DFT results

Calculations on PbLu2Se4 in Pnma with r²SCAN+rVV10 yield a calculated least direct gap of 2.17 eV.

Calculations on amorphous Ge32As13Se55 (at.%) with r2SCAN (remark: a learned potential made the glass) yield a static dielectric constant of 12.723.

With r2SCAN, we obtain for Na1 O4 Sm1 Ti1 in P4/nmm, No. 129 (remark: 4f levels left out) an energy above hull of 9 meV/atom and a density of 5.35 g/cm³.

With r2SCAN, we obtain for Sb1 Te3 Th4 in P4/mmm, No. 123 a magnetic moment of 0.00 μB/atom.

With r²SCAN with HSE06 band edges, we obtain for carbon at the nitrogen position in In1 Mg2 N4 Sb1 in Pmn2_1, No. 31 (site 2a at 0 0.35 0.1) a unpaired electrons (charge +3) of 0.00, a unpaired electrons (charge +2) of 1, a unpaired electrons (charge +1) of 0.00, a unpaired electrons (charge 0) of 1 and a unpaired electrons (charge -1) of 0.00.

Calculations on Gd4 Ir1 Mg1 in F-43m, No. 216 with r2SCAN yield a bulk modulus of 56 GPa.

Calculations on Cd3 S4 Zn1 in I-42m, No. 121 with PBEsol yield a lowest optical phonon at the zone centre (negative if imaginary) of 57.79 cm⁻¹.

Calculations on Bi1 Ca1 I6 Rb1 in P312, No. 149 with r²SCAN+rVV10 yield a volume of 46.8 Å³/atom.

Calculations on the (001) surface of Co2IrO6 in P42/mnm (ending in CoO2 over IrO2) with r²SCAN+U yield a work function of 5.63 eV.

With HSE06 + SOC, we obtain for the InAsP (56.25% P)/InP interface (substrate: InP(001)) an electron barrier from the first layer into the second of 0.199 eV, a hole barrier from the first layer into the second of 0.289 eV, a calculated first layer's gap of 0.896 eV and a calculated second layer's gap of 1.384 eV.

Calculations on Nb1 Ta6 Ti1 in Amm2, No. 38 with r2SCAN yield a nearest neighbours (Ta–Nb) of 2.84 Å, a nearest neighbours (Ta–Ta) of 2.85 Å and a nearest neighbours (Ti–Nb) of 2.86 Å.

With HSE06, we obtain for C12H20Cl2CuN4O12 in P-1 a calculated band gap of 3.60 eV.